First-principles data

KLiTiSe3 (C2/c) / r2SCAN+rVV10 shifted to the HSE06 gap / zero-frequency electronic refractive index 2.61 / high-frequency dielectric constant 6.83 / index of refraction n for 589 nm light 3.13 / long-wavelength refractive-index anisotropy 0.344 / birefringence at a wavelength of 589 nm 1.311 / photon energy at which the direct absorption coefficient reaches 1 μm⁻¹ 1.54 eV
Ca5V3O12F (P6_3/m, hexagonal) / r2SCAN shifted to the HSE06 gap / zero-frequency electronic refractive index 1.89 / high-frequency dielectric constant 3.58 / index of refraction n for 589 nm light 1.93 / long-wavelength refractive-index anisotropy 0.008 / birefringence at a wavelength of 589 nm 0.010 / Abbe number (νd) 33
Rb2AuGaH6 (Cm, monoclinic) / r2SCAN shifted to the HSE06 gap / zero-frequency electronic refractive index 1.78 / high-frequency dielectric constant 3.17 / index of refraction n for 589 nm light 1.83 / long-wavelength refractive-index anisotropy 0.015 / birefringence at a wavelength of 589 nm 0.009 / Abbe number (νd) 22
CuReO4 (I4_1cd, tetragonal) / r2SCAN shifted to the HSE06 gap / zero-frequency electronic refractive index 2.40 / high-frequency dielectric constant 5.78 / index of refraction n for 589 nm light 2.72 / long-wavelength refractive-index anisotropy 0.049 / birefringence at a wavelength of 589 nm 0.084 / photon energy at which the direct absorption coefficient reaches 1 μm⁻¹ 2.72 eV
UO2Br2 (Pnma, orthorhombic) / r2SCAN shifted to the HSE06 gap / zero-frequency electronic refractive index 2.14 / high-frequency dielectric constant 4.56 / index of refraction n for 589 nm light 2.36 / long-wavelength refractive-index anisotropy 0.332 / birefringence at a wavelength of 589 nm 0.581 / photon energy at which the direct absorption coefficient reaches 1 μm⁻¹ 2.69 eV
Rb2BaH4 (I-42d) / r2SCAN shifted to the HSE06 gap / zero-frequency electronic refractive index 1.77 / high-frequency dielectric constant 3.15 / index of refraction n for 589 nm light 1.83 / long-wavelength refractive-index anisotropy 0.019 / birefringence at a wavelength of 589 nm 0.026 / Abbe number (νd) 18
Rb3NaW2O8 (P-3m1, trigonal) / r2SCAN shifted to the HSE06 gap / zero-frequency electronic refractive index 1.73 / high-frequency dielectric constant 2.98 / index of refraction n for 589 nm light 1.75 / long-wavelength refractive-index anisotropy 0.032 / birefringence at a wavelength of 589 nm 0.034 / Abbe number (νd) 43
Rb2ThCl4F2 (C2/m) / r2SCAN+rVV10 shifted to the HSE06 gap / zero-frequency electronic refractive index 1.64 / high-frequency dielectric constant 2.70 / index of refraction n for 589 nm light 1.66 / long-wavelength refractive-index anisotropy 0.073 / birefringence at a wavelength of 589 nm 0.080 / Abbe number (νd) 49
Na2Sr3CeO6 (C2/m, monoclinic) / r2SCAN shifted to the HSE06 gap / zero-frequency electronic refractive index 1.84 / high-frequency dielectric constant 3.40 / index of refraction n for 589 nm light 1.88 / long-wavelength refractive-index anisotropy 0.037 / birefringence at a wavelength of 589 nm 0.043 / Abbe number (νd) 29
Hf2RuPdSb2 (I-42d) / r2SCAN shifted to the HSE06 gap / zero-frequency electronic refractive index 3.93 / high-frequency dielectric constant 15.4 / index of refraction n for 589 nm light 5.09 / long-wavelength refractive-index anisotropy 0.021 / birefringence at a wavelength of 589 nm 0.020 / photon energy at which the direct absorption coefficient reaches 1 μm⁻¹ 1.83 eV
Zr2Pd2AlSb (I-42d, tetragonal) / r2SCAN shifted to the HSE06 gap / zero-frequency electronic refractive index 4.33 / high-frequency dielectric constant 18.8 / index of refraction n for 589 nm light 5.15 / long-wavelength refractive-index anisotropy 0.028 / birefringence at a wavelength of 589 nm 0.468 / photon energy at which the direct absorption coefficient reaches 1 μm⁻¹ 0.89 eV
LaGdO2I2 (P4mm) / r2SCAN+rVV10 shifted to the HSE06 gap / zero-frequency electronic refractive index 2.11 / high-frequency dielectric constant 4.47 / index of refraction n for 589 nm light 2.17 / long-wavelength refractive-index anisotropy 0.091 / birefringence at a wavelength of 589 nm 0.101 / Abbe number (νd) 27
GaTaBr6 (C2/m) / r2SCAN+rVV10 shifted to the HSE06 gap / zero-frequency electronic refractive index 2.69 / high-frequency dielectric constant 7.23 / long-wavelength refractive-index anisotropy 1.138 / birefringence at a wavelength of 589 nm 1.671 / photon energy at which the direct absorption coefficient reaches 1 μm⁻¹ 1.28 eV / theoretical blueshift of the absorption onset from the bandgap 0.06 eV
K2NaAsO4 (P2_1/m, monoclinic) / r2SCAN shifted to the HSE06 gap / zero-frequency electronic refractive index 1.58 / high-frequency dielectric constant 2.50 / index of refraction n for 589 nm light 1.60 / long-wavelength refractive-index anisotropy 0.019 / birefringence at a wavelength of 589 nm 0.020 / Abbe number (νd) 54
BaLaSb2Se6 (P2_1/c, monoclinic) / r2SCAN+rVV10 shifted to the HSE06 gap / zero-frequency electronic refractive index 3.26 / high-frequency dielectric constant 10.6 / index of refraction n for 589 nm light 4.06 / long-wavelength refractive-index anisotropy 0.486 / birefringence at a wavelength of 589 nm 1.126 / photon energy at which the direct absorption coefficient reaches 1 μm⁻¹ 1.64 eV
Dy2GeO5 (C2/c, monoclinic) / r2SCAN shifted to the HSE06 gap / zero-frequency electronic refractive index 1.83 / high-frequency dielectric constant 3.33 / index of refraction n for 589 nm light 1.85 / long-wavelength refractive-index anisotropy 0.027 / birefringence at a wavelength of 589 nm 0.028 / Abbe number (νd) 51